We ran r²SCAN on Ti₂CrMn₂C₂ [I4/mmm] and found that its total magnetic moment is 3.48 μB per formula unit.